Calculated properties

formula & space group & functional & result \\
\hline
ZnCd3As4O14 & C2 & PBEsol & unit cell volume 579.1 Å³; number of formula units Z 2 \\
C54 TiSi$_2$ & - & PBE & cell volume V (Z = 8) 340.0 Å³; volume per atom 14.17 Å³ \\